Computed values

CePd2Ga3 (space group P6/mmm); r²SCAN; interband contribution to ε$_{2}$ at 3 eV 10; interband contribution to ε$_{2}$ at 5 eV 9.1
Pd$_{3}$Pt$_{2}$Sn$_{2}$ (space group C2/m, no. 12); r²SCAN; interband contribution to ε$_{2}$ at 3 eV 9.4; interband contribution to ε$_{2}$ at 5 eV 7.2
PdAgAu (space group I4mm, no. 107); r²SCAN; interband contribution to ε$_{2}$ at 0.5 eV 31; interband contribution to ε$_{2}$ at 0.75 eV 13; interband contribution to ε$_{2}$ at 1 eV 14; interband contribution to ε$_{2}$ at 1.25 eV 16; interband contribution to ε$_{2}$ at 1.5 eV 16; interband contribution to ε$_{2}$ at 2 eV 15
YSe3 (space group Cmcm); r²SCAN+rVV10; interband contribution to ε$_{2}$ at 0.5 eV 32; interband contribution to ε$_{2}$ at 0.75 eV 26; interband contribution to ε$_{2}$ at 1 eV 9.0; interband contribution to ε$_{2}$ at 1.25 eV 4.5; interband contribution to ε$_{2}$ at 1.5 eV 2.8; interband contribution to ε$_{2}$ at 2 eV 1.4
YTa$_{2}$Fe$_{3}$ (space group P4/mmm, no. 123); r²SCAN; interband contribution to ε$_{2}$ at 0.5 eV 55; interband contribution to ε$_{2}$ at 0.75 eV 49; interband contribution to ε$_{2}$ at 1 eV 42; interband contribution to ε$_{2}$ at 1.25 eV 33; interband contribution to ε$_{2}$ at 1.5 eV 27; interband contribution to ε$_{2}$ at 2 eV 22
Ti$_{4}$GeN$_{2}$ (space group Cmcm, no. 63); r²SCAN; interband contribution to ε$_{2}$ at 0.5 eV 54; interband contribution to ε$_{2}$ at 0.75 eV 55; interband contribution to ε$_{2}$ at 1 eV 46; interband contribution to ε$_{2}$ at 1.25 eV 33; interband contribution to ε$_{2}$ at 1.5 eV 24; interband contribution to ε$_{2}$ at 2 eV 18
Y$_{4}$MgRh$_{2}$Cu (space group P4/mmm, no. 123); r²SCAN; interband contribution to ε$_{2}$ at 0.5 eV 75; interband contribution to ε$_{2}$ at 0.75 eV 34; interband contribution to ε$_{2}$ at 1 eV 21; interband contribution to ε$_{2}$ at 1.25 eV 11; interband contribution to ε$_{2}$ at 1.5 eV 10; interband contribution to ε$_{2}$ at 2 eV 7.9
SrYPt$_{2}$As$_{2}$ (space group P6$_{3}$/mmc, no. 194); r²SCAN; interband contribution to ε$_{2}$ at 3 eV 6.1; interband contribution to ε$_{2}$ at 5 eV 7.5